First-principles data

MgHgZn3S5 (R3m); DFT (r2SCAN); volume per atom: 21.4 Å³/atom
film of hexagonal Zr3Al3C5(0001) on orthorhombic Si2N2O(010); r²SCAN+rVV10 with HSE06 band edges (remark: this method failed a lab check: a barrier's change between two metals on one substrate); n-type Schottky barrier: 4.18 eV; p-type Schottky barrier: 2.47 eV
SrCdO2 (P4/mmm); SCAN; volume per atom: 15.6 Å³/atom
BaZn(CO3)2 (R-3); DFT (r2SCAN); C15: -8.8 GPa
Fe2AsP3 (Pm); DFT (r2SCAN) (remark: signs depend on the cell's orientation); piezoelectric stress constant (e11): -0.09 C m⁻²; piezoelectric stress constant (e12): 0.02 C m⁻²; piezoelectric stress constant (e13): 0.02 C m⁻²; piezoelectric stress constant (e15): 0.00 C m⁻²; piezoelectric stress constant (e24): -0.09 C m⁻²; piezoelectric stress constant (e26): -0.05 C m⁻²
CuMg5O6 (C2/m), calculated at 600 K; DFT (r2SCAN); a-axis phonon thermal conductivity κph: 6.3 W m⁻¹ K⁻¹; lattice thermal conductivity along [010]: 6.9 W m⁻¹ K⁻¹; lattice thermal conductivity κl in the c direction: 6.3 W m⁻¹ K⁻¹
CaBi4O8 (P-1); hybrid DFT (HSE06); Heyd–Scuseria–Ernzerhof (HSE06) bulk modulus B: 78 GPa; shear modulus calculated with the HSE06 hybrid functional: 24 GPa; HSE06 Young's modulus: 66 GPa
tetragonal HfO2(001) grown on orthorhombic AlInN2(100) [wurtzite (11-20)]; r²SCAN+rVV10 with HSE06 band edges; valence-band edge of HfO2 above that of AlInN2: -1.69 eV; conduction-band edge of HfO2 above that of AlInN2: 2.10 eV
Li2Mg2(SO4)3 (Pbcn); hybrid DFT (HSE06); theoretical smallest valence-to-conduction band separation at the same k-point: 7.77 eV; bandgap calculated with spin–orbit coupling (SOC): 7.77 eV
LiUVO6 (P-1); hybrid DFT (HSE06); theoretical smallest valence-to-conduction band separation at the same k-point: 4.27 eV; bandgap calculated with spin–orbit coupling (SOC): 3.88 eV; theoretical lowest direct bandgap including spin-orbit interaction: 3.99 eV
MgB2C2 (Pnnm), calculated at 600 K; DFT (r2SCAN); third-order force as a percentage of the second-order force for classical thermal displacements: 14; Γ_4ph as a percentage of Γ_total for heat-carrying phonons: 8; Wigner coherence term as a percentage of total κL: 2
rutile SnO2 (P42/mnm), Ru replacing Sn (Ru_Sn); hybrid DFT (HSE06) (remark: further charges may be stable); zero-phonon line (ZPL) for electron capture at q = +1: 1.57 eV; Franck–Condon shift for electron capture at charge +1: 0.66 eV; mean phonon energy ħω for electron capture at q = +1: 78 meV; Huang–Rhys factor S (lower bound, electron capture, q = +1): 8.4; classical barrier for electron capture by multiphonon emission at a center of charge +1: 0.31 eV; emission maximum assuming radiative electron capture by a center of charge +1: 0.91 eV